compound & space group & method & result \\
\hline
AlAu$_{4}$In & #11 & DFT-r2SCAN & atomic volume 18.4 Å^3/atom \\
La$_{6}$Mg$_{23}$S & #225 & DFT-r2SCAN & average QTAIM charge of La 1.10 e; average QTAIM charge of Mg -0.22 e; average QTAIM charge of S -1.58 e \\